According to r²SCAN, AgMnSi₂O₆ (space group C2/c, #15) has a M_tot per f.u. of 4.0 μ_B.
At the r²SCAN level, TiPt₃Cu₂ (space group Cmmm, #65) shows a net moment per formula unit of 0.00 μB.
According to r²SCAN, BaZn₂As₂ (space group P-3m1, #164) has a total spin moment per formula unit of 0.00 μB.
At the r²SCAN+U level, LaCuO₃ (space group Pnma, #62) shows a magnetic moment of 0.00 μB per formula unit.
According to r²SCAN+rVV10, PtCrSe₄ (space group C2/m, #12) has a magnetic moment of 0.00 μB per formula unit.
According to r²SCAN, SrGa₂S₄ (space group Fddd, #70) has a magnetic moment of 0.00 μB/formula unit.
According to r²SCAN+rVV10, (CO₂)₅(BCl₃) (space group R3, #146) has a total spin moment of 0.00 μB/formula unit.
At the r²SCAN level, Gd₃Pt₅Se (space group I4/mmm, #139) shows a total spin moment per formula unit of 21.32 μB.
According to r²SCAN+rVV10, Bi3InTe6 (space group R3m) has a net moment per formula unit of 0.00 μB.
At the PBE+U level, Ag4Mn2O5 (space group Fddd) shows a M_tot per f.u. of 0.00 μ_B.
At the HSE06 level, ThTiO₄ (space group I4₁/a, #88) shows a M_tot per f.u. of 0.00 μ_B.
At the r²SCAN level, Heusler Co₂MnSi shows a total spin moment of 5.0 μB per formula unit.